Computed values

[HSE06] orthorhombic BiFe2SbO8 (#71): unit-cell volume (24 atoms) = 275.3 Å³
[PBEsol] trigonal SnHg2S2Te (#156): unit-cell volume = 140.4 Å³, number of atoms in the cell = 6
[r2SCAN] cubic GaTaMn2 (#225): unit-cell volume = 232.8 Å³, number of atoms in the cell = 16
[HSE06] tetragonal AlCuNi2 (#123): unit-cell volume (4 atoms) = 45.20 Å³
[WC] trigonal HgMgSeTe (#156): unit-cell volume (4 atoms) = 122.0 Å³
[r2SCAN] Sc3Ru2Si4 (C2/m): unit-cell volume = 297.2 Å³, number of atoms in the cell = 18
[r²SCAN+rVV10] cubic Na3SbTe3 (#198): unit-cell volume (28 atoms) = 863.8 Å³, volume per atom = 30.85 Å³
[r²SCAN+rVV10] triclinic Cu5YS4 (#2): unit-cell volume = 336.0 Å³, number of formula units Z = 2
[r²SCAN+rVV10] tetragonal Ba2TlBr3F2 (#139): unit-cell volume (Z = 2) = 465.3 Å³
[r²SCAN+rVV10] monoclinic CrCs2PS5 (#4): unit-cell volume = 537.8 Å³, number of atoms in the cell = 18
[HSE06] tetragonal Be5Ag8Li2Ge4SiS20 (#82): unit-cell volume = 1554 Å³, number of formula units Z = 2, volume per atom = 19.42 Å³
[r2SCAN] trigonal Th3N2Te2F2 (#164): unit-cell volume = 205.1 Å³, number of formula units Z = 1